According to DFT (r2SCAN), Ca2CoAuN (#123) has an E_f of -0.74 eV/atom.
According to r2SCAN+rVV10 with HSE06 band edges, Va_Te in Cu2HgSiTe3S (#8) (crystallographic site 2a located at 0.64, 0, 0.19) has an E_ZPL (hole capture, initial charge -1) of 0.57 eV, an E_rel (h⁺ capture at q = -1) of 0.13 eV, a ⟨ħω⟩ (h⁺ capture, initial q = -1) of 19 meV, a classical activation barrier to radiationless hole capture at a centre of charge -1 of 0.36 eV, a luminescence band maximum for radiative capture of a hole by the defect with charge -1 of 0.44 eV and a luminescence band width at 300 K for capture of a hole by the defect with charge -1 of 0.20 eV.